Calculated properties

Task: estimate the PBE0 result for zinc-blende cuprous fluoride.
Answer: net moment per formula unit 0.00 μB

Task: estimate the r2SCAN+D4 result for ThGeTe4 [P4mm].
Answer: net moment 0.00 μB/formula unit